Task: estimate the r2SCAN+U result for K2MgCrF6 [I4/mmm].
Answer: effective density of valence states at 300 K 1.5e+21 per cm³ and distance to the next valence band of its spin 1.02 eV

Q: What does r2SCAN meta-GGA give for BaCe2CuS5 [I4/mcm]?
A: The effective density of valence states at 300 K is 2e+21 per cm³, the distance to the next valence band of its spin is 0.00 eV and the distance to the valence top of the other spin is 0.04 eV.